| compound | symmetry | theory | result |
|---|---|---|---|
| Ca2AgGa7 | P-4m2 | r2SCAN | calcium 3d density of states at the Fermi energy per eV per calcium atom 0.22; silver 4d density of states at the Fermi energy per eV per silver atom 0.066; gallium 4s density of states at the Fermi energy per eV per gallium atom 0.033; gallium 4p density of states at the Fermi energy per eV per gallium atom 0.21 |
| MgPdAu2 | P4/mmm | r2SCAN | palladium 4d density of states at the Fermi energy per eV per palladium atom 0.082; gold 5d density of states at the Fermi energy per eV per gold atom 0.060 |